Computed values

r2SCAN gives CoTi2S4 (space group C2/m) a cell volume (Z = 2) of 228.2 Å³ and a volume per atom of 16.30 Å³.